[DFT-PBEsol] TaNb5P6 (Amm2): heat of formation = -1.08 eV/atom
[DFT-r2SCAN] Ti1.167V3.833Te4 (I4/m), random alloy (remark: The cell didn't keep the structure that is given, since the atoms of one kind of site moved 0.19 Å together and it was strained by 4%, so its values are those of a distorted form): heat of formation = -0.58 eV/atom
[MACE-MPA-0 (machine-learned potential)] Mn5Al3 (I4/mcm): heat of formation = -0.06 eV/atom
[r2SCAN+SOC] BaPt2Zn2 (I4/mmm): heat of formation = -0.66 eV/atom
[r2SCAN+rVV10] wurtzite LiCl: heat of formation = -2.11 eV/atom; vs observed: LiCl (Fm-3m): formation enthalpy = -408.6 kJ/mol (298 K)
[DFT-r2SCAN] Mg3CrHf2N6 (C2/m): heat of formation = -1.35 eV/atom
[DFT-r2SCAN] HfCu2Al5 (I4/mmm): heat of formation = -0.32 eV/atom
[PET-MAD-S 1.6 (machine-learned potential)] MgV4InN2 (P-6m2): heat of formation = -0.68 eV/atom
[DFT-r2SCAN] Zr2Pd3Cd (P4mm): heat of formation = -0.66 eV/atom
[DFT-r2SCAN] ScAgSn2 (P4/mmm): heat of formation = -0.32 eV/atom
[DFT-r2SCAN] Au6Zn12Sn (R-3m): heat of formation = -0.12 eV/atom
[r2SCAN+rVV10] Ta2RhSe6 (C2/m): heat of formation = -0.76 eV/atom
[DFT-r2SCAN] o-MAX ScMo2AlC2: heat of formation = -0.43 eV/atom
[DFT-r2SCAN] Y2PtAl3 (P63/mmc): heat of formation = -0.87 eV/atom
[r2SCAN+rVV10] K2ZnSnBr6 (R3): heat of formation = -1.29 eV/atom
[r2SCAN+U] MnSe2O5 (C2/c): heat of formation = -1.23 eV/atom